DFT results

CaPtAl6 in P4/mmm, #123 | DFT-r2SCAN | electron occupation of the 5d subshell per platinum atom: 9.1 | platinum 5d band centre (filled states only, Fermi level at zero): -4.57 eV | electron occupation of the 3p subshell per aluminum atom: 2.3 | aluminum 3p band centre (filled states only, Fermi level at zero): -3.28 eV
L12 CoPt3, -3% biaxial strain in the (001) plane | DFT-PBEsol | wavenumber of the lowest-lying optical phonon at the Brillouin zone centre (negative if imaginary): 108.8 1/cm
V5Se4 in C2/m, #12, at 300 K | DFT-r2SCAN | median group velocity of heat-carrying phonons along the direction of lowest thermal conductivity: 1.5 km s⁻¹ | median lifetime of heat-carrying phonons along the direction of lowest thermal conductivity: 17 ps
C18H12CuN2O2 in P2_1/c, #14 | r²SCAN+rVV10 | effective density of states in the valence band at room temperature: 4.4e+20 cm⁻³ | spacing between the uppermost valence band and the next one of like spin: 0.00 eV | depth of the opposite-spin valence-band top below the VBM: 0.05 eV
Pb4Zr3TiO12 in P1 | derived from HSE06, and from the study of self-trapping (r²SCAN, with the carrier's self-interaction removed), with any spin-orbit correction | calculated Eg (incl. any SOC shift) − small electron polaron level depth: 2.30 eV
HgGa2Se3S in P1, #1 | r²SCAN+rVV10 | elastic stiffness constant C44: 32.7 GPa | elastic stiffness constant C55: 32.2 GPa | elastic stiffness constant C66: 28.8 GPa | elastic stiffness constant C14: 1.5 GPa | elastic stiffness constant C15: -3.8 GPa | elastic stiffness constant C16: 2.0 GPa
Hf2C in P-3m1 | LAK | DOS within ~0.2 eV of EF: 0.614 states/eV per atom | average electron speed at the Fermi level: 3.774 10⁵ m/s
YAuTe2 in Cm | r²SCAN+rVV10 and r²SCAN (remark: signs depend on the cell's orientation) | piezoelectric stress constant (e31): -0.16 C/m2 | piezoelectric stress constant (e32): -0.46 C/m2 | piezoelectric stress constant (e33): -0.74 C/m2 | piezoelectric stress constant (e35): 0.28 C/m2
Sn3Te4 in R-3m | r²SCAN+rVV10 | centroid of the Sn-projected phonon DOS: 90 1/cm | centroid of the Te-projected phonon DOS: 88 1/cm
InGa2Al2 in P4/mbm, #127 | DFT-r2SCAN | plasma frequency ωp: 8.95 eV | rms band velocity at the Fermi level: 12.3 ×10⁵ m/s | ρ·λ: 8.03 ×10⁻¹⁶ Ω m² | ωp,min: 7.84 eV | ωp,max: 10.83 eV | ρλ product along the best axis: 5.91 ×10⁻¹⁶ Ω m²
CaPtPb in Pnma, #62 | DFT-r2SCAN | Pt–Pb nearest-neighbor distance: 2.77 Å | Ca–Pt nearest-neighbor distance: 3.06 Å
Li2Sr2AsP in P-6m2 | r²SCAN + spin-orbit coupling | valence-band split-off energy: 0.18 eV | valence-band spin-splitting energy: 0.00 meV | conduction-band spin splitting: 0.00 meV
monoclinic barium disilicate | DFT-HSE06 | calculated minimum direct energy gap: 6.57 eV
CaPbO3 (calcium metaplumbate) in Pnma, #62 | DFT-r2SCAN | calculated density: 7.17 g/cm^3 | energy relative to competing phases: 17 meV atom⁻¹ | cohesive energy (E_coh): 4.63 eV/atom
Tl3CePu2S6 in C2/m, #12 | r²SCAN+rVV10 shifted to the HSE06 gap | principal refractive index at 589 nm (axis nearly normal to the ab plane): 2.48 | index of refraction at 4° to the a-axis for a wavelength of 589 nm: 2.59 | refractive index nb at 589 nm: 2.65
(11-20)-oriented Sc4Pt3Ga surface in R-3m, #166, 9.3 Å film | DFT-PBEsol | electron work function: 3.65 eV
LaY3Se6 in P2_1/m, #11 | DFT-HSE06 | calculated bandgap energy: 1.42 eV
CaNb3O6 in Immm, #71, O-site Cl (site 3 of 3), 1 in 24 | DFT-r2SCAN | lattice parameter a: 6.772 Å | unit-cell edge length b: 7.111 Å | cell length c: 10.36 Å | mean dopant–neighbour distance over the 3 closest atoms: 2.443 Å | relative change in volume per atom: 2.611 %
Mg6Au5 in Immm, #71 | DFT-r2SCAN | incompressibility: 79 GPa
(11-20)-oriented CdZnSeS surface in P3m1, #156, top layer CdZnSeS, then CdZnSeS | DFT-r2SCAN | directionally averaged tensile surface stress: 0.3 N/m
Zr3Ta5N6 in C2/m, #12 | DFT-PBEsol | wavenumber of the lowest-lying optical phonon at the Brillouin zone centre (negative if imaginary): 60.67 1/cm
Zr3Cu4Ga4 in Immm | DFT-r2SCAN | Zr 4d partial density of states at the Fermi level per eV per Zr atom: 0.59 | Cu 3d partial density of states at the Fermi level per eV per Cu atom: 0.11 | Ga 4s partial density of states at the Fermi level per eV per Ga atom: 0.014 | Ga 4p partial density of states at the Fermi level per eV per Ga atom: 0.23
KTaSe2 in P6_3/mmc, #194 | DFT-r2SCAN | incompressibility: 67 GPa
Ba2Zn4Ga3Sn in P-4m2 | DFT-r2SCAN | N(EF) with SOC: 0.41 per eV per atom